Simulation summary

- BaLaCuSe4 (I4mm): MACE-MPA-0 (machine-learned potential) unit cell volume 357.9 Å³, number of formula units Z 2